First-principles data

K2CdBr2Cl2 (C2/m); GGA-PBEsol; orientationally averaged electronic relative permittivity ε<sub>r</sub>,∞: 3.113; directionally averaged long-wavelength refractive index: 1.764